crystal; space group; method; mean ε2 of the transitions between bands from 800 to 2500 nm; mean absorption of a small sphere in water from 700 to 1350 nm [μm² per μm³]; mean absorption of a small sphere in water from 400 to 700 nm [μm² per μm³]
cubic MgPd6Tl; Fm-3m, cubic; r2SCAN; 41.7; 5.4; 17.9
tetragonal TiW7; P4/mmm, tetragonal; r2SCAN; 35.2; 4.3; 11.7
hexagonal Zr2Fe3Ge; P6_3/mmc, hexagonal; r2SCAN; 41.2; 3.6; 13.3
Zn2GaAl3; P-3m1; r2SCAN; 70.3; 1.0; 2.8